{"formula": "Cs₆Br₅Cl", "sg": "C2/m, no. 12", "xc": "r2SCAN+rVV10", "ΔHf [eV atom⁻¹]": -2.1}
{"formula": "Pd-Pt-In compound Pd₃PtIn₄", "sg": "Pm, no. 6", "xc": "DFT (r2SCAN)", "remark": "without LO-TO splitting", "highest optical phonon frequency at Γ [1/cm]": 185}
{"formula": "RbBS3", "sg": "P21/c", "xc": "DFT (r2SCAN)", "F_vib including zero-point energy at 50 K [meV/atom]": 54, "F_vib including zero-point energy at 100 K [meV/atom]": 49, "F_vib including zero-point energy at 200 K [meV/atom]": 32, "F_vib including zero-point energy at 298 K [meV/atom]": 7, "F_vib including zero-point energy at 600 K [meV/atom]": -110, "F_vib including zero-point energy at 1000 K [meV/atom]": -320}
{"formula": "ScTi2B6", "sg": "P6/mmm", "xc": "DFT (r2SCAN)", "real part ε1 of the complex permittivity for 633 nm light": 8.0, "imaginary part of the dielectric constant at a wavelength of 633 nm": 20}